DFT results

DFT (r2SCAN) run on As1 Ba1 Cs4 O12 Sb3 Sr3 (P3) finished: unit cell volume = 534.7 Å³, number of atoms in the cell = 24
r2SCAN+U run on Ca2MnFeO5 (Pnma) finished: unit cell volume (36 atoms) = 442.4 Å³
BEEF-vdW run on orthorhombic CsPbBr3 (Pnma) finished: unit cell volume = 864.0 Å³, number of formula units Z = 4, volume per atom = 43.20 Å³
HSE06+D3(BJ) run on Ge1 Si3 Ta3 Te4 Zr1 (Cm) finished: unit cell volume (24 atoms) = 477.6 Å³